Ho2Co3Ge5 (space group C2/c); r²SCAN; non-4f contribution to the total magnetic moment 1.28 μB per formula unit; magnetization excluding 4f moments 0.094 T; percent spin polarization at the Fermi level excluding 4f moments -10
Rb2PmUTe4 (space group P2/m, No. 10); r2SCAN+rVV10; non-4f contribution to the total magnetic moment 3 μB per formula unit; magnetization excluding 4f moments 0.11 T